Calculated properties

## Rb4P2Se6·4H2O (space group #58)
r2SCAN results
electron density-of-states effective mass: 1.0 m_0
CB effective density of states at 300 K: 2.6e+19 per cm³
energy of the next conduction band above the lowest one: 0.07 eV
mh: 1.3 m_0
m*_DOS,h: 1.7 m_0
Nv at 300 K: 5.7e+19 per cm³

## Rb4MnBr6 (space group #167)
r2SCAN+U+rVV10 results
rate of change of the band gap with pressure: 109 meV/GPa
calculated slope of Eg versus the natural logarithm of volume: -1.87 eV
calculated V(∂Eg^dir/∂V): -2.25 eV
volume dependence of the magnetic moment, ∂ln m/∂ln V: 0.00
bulk modulus (K): 17.1 GPa

## KTlCdTe2 (space group #12)
r2SCAN+rVV10 results
calculated min. direct gap (incl. SOC): 1.32 eV

## ScHfSi2 (space group #38)
r2SCAN results
lowest intraband plasma frequency over all polarization directions: 2.73 eV
largest principal plasma frequency: 4.59 eV
a-axis plasma frequency: 4.59 eV
plasma frequency ωp along b: 2.73 eV
Drude plasma frequency for E ∥ c: 2.94 eV
vF (rms): 4.74 10⁵ m/s

## S-Se-Sb-Ge glass (24 at.% Se, 22 at.% Sb and 17 at.% Ge, balance S)
r2SCAN with HSE06's shift results
remark: a learned potential made the glass
refractive index at 1550 nm: 2.711

## RbAg5Cl8 (space group #2)
HSE06 results
calculated band gap Eg: 0.51 eV

## Ti2Mn3Ga (space group P63/mmc)
r2SCAN results
ΔHf: -0.23 eV per atom

## Fe2PdNi (space group #139), (100) facet, 7.2 Å film
rMS-RPBEl results
remark: doubtful: it includes the strain energy of another functional's geometry
surface formation energy: 2.15 J/m^2

## AgCoNi2 (space group #44)
PBEsol results
ΔHf: 0.29 eV per atom

## L21 TiCo2Al, +2.4% biaxial strain in the (001) plane
PBEsol results
volume per atom: 12.3 A^3/atom

## ZrTiCSe (space group #186)
r2SCAN results
ΔHf: -1.28 eV per atom

## Hf2ZrNiCu2Ga3 (space group Amm2)
r2SCAN results
Cu–Ga nearest-neighbor distance: 2.47 Å
Ni–Ga nearest-neighbor distance: 2.50 Å
Hf–Ni nearest-neighbor distance: 2.65 Å
Zr–Ni nearest-neighbor distance: 2.68 Å

## CaY4Se5 (space group R-3m)
r2SCAN results
reflectance (λ = 450 nm): 10 %
reflectance (λ = 550 nm): 43 %
reflectance (λ = 633 nm): 71 %
reflectance (λ = 650 nm): 74 %

## Zn3Al7 (space group C2/m)
r2SCAN results
Zn 3d projected DOS at the Fermi level (states/eV per Zn atom): 0.017
Al 3p projected DOS at the Fermi level (states/eV per Al atom): 0.27

## Ca2Mn2Ge2N (space group C2/m)
r2SCAN results
remark: metallic, and in good metals electrons carry most of the heat
Pugh ratio (K/G): 1.35
longitudinal sound velocity vL: 5.52 km s⁻¹
transverse sound velocity: 3.37 km s⁻¹
average elastic wave velocity vm: 3.72 km s⁻¹
characteristic Debye temperature Θ: 425 K
minimum lattice thermal conductivity: 1.0 W/(m·K)

## Ag6Cu6Sb4SeS12 (space group #217)
r2SCAN results
Ag 4d orbital occupancy per atom: 9.8
band center ε_4d − EF of occupied Ag states: -3.85 eV
Cu 3d orbital occupancy per atom: 9.7
band center ε_3d − EF of occupied Cu states: -2.04 eV
Sb 5s orbital occupancy per atom: 1.8
band center ε_5s − EF of occupied Sb states: -9.06 eV

## YSc2Fe9 (space group #166)
r2SCAN+SOC results
μ₀M_spin: 1.24 T

## MgSc2HfN4 (space group #10)
r2SCAN+SOC results
remark: The undoped crystal's own electrons and holes change the coefficient by 10 μV/K or more up to 10¹⁸ per cm³ at 300 K, up to 10²⁰ at 600 K and up to 10²⁰ at 900 K, and the second set's often at heavier doping and lower temperature too. Those values, of which some even have their sign reversed, hang on the gap, and on giving electrons and holes the same relaxation time. r2SCAN usually makes a gap too narrow. HSE06 gives these bands a gap of 0.72 eV
intrinsic Seebeck coefficient along the least conductive principal axis at 300 K: 380 μV K⁻¹
intrinsic Seebeck coefficient along the least conductive principal axis at 600 K: 316 μV K⁻¹
intrinsic Seebeck coefficient along the least conductive principal axis at 900 K: 292 μV K⁻¹

## CsGaS2-mC16
Boltzmann equation in r2SCAN+rVV10 results
coherence fraction κC/(κP + κC) at 300 K from r2SCAN BTE calculations: 5.23 %
anisotropy factor κ_lat(max)/κ_lat(min) at T = 300 K from the BTE with the r2SCAN meta-GGA: 5.68
smallest principal value of the lattice thermal conductivity tensor at 300 K from the Boltzmann transport equation with r²SCAN: 0.67 W/(m·K)
mean relative phonon linewidth at 300 K (BTE, r2SCAN): 3.54 %
average lattice thermal conductivity at 300 K from the Boltzmann transport equation with r2SCAN: 1.73 W/(m·K)

## ordered W0.5Mo0.5Ge0.25Si1.75 (space group #99)
PBEsol results
ΔHf: -0.47 eV per atom

## ordered Mg0.2Zn0.8Te (space group #82)
r2SCAN+rVV10 results
density: 5.27 g/cm³
energy relative to competing phases: 10 meV/atom
E_coh: 2.73 eV per atom

## CuAlSi (space group #216)
r2SCAN results
ε′(633 nm): 20
dielectric loss factor ε″ at 633 nm wavelength: 18

## Ba2GeTe2F2 (space group #115), neutral tellurium antisite on the germanium site, 28-atom cell, from the pure elements
r2SCAN+SOC results
energy of formation: 0.36 eV

## Na2SO4-V, free holes
HSE06+SOC results
remark: The holes are so heavy that they may hop rather than move in bands, which the calculation assumes
Seebeck coefficient at 600 K and a carrier concentration of 1e+18 cm⁻³: 818 μV K⁻¹
Seebeck coefficient at 600 K and a carrier concentration of 1e+19 cm⁻³: 619 μV K⁻¹
Seebeck coefficient at 600 K and a carrier concentration of 1e+20 cm⁻³: 421 μV K⁻¹
Seebeck coefficient at 600 K and a carrier concentration of 1e+21 cm⁻³: 220 μV K⁻¹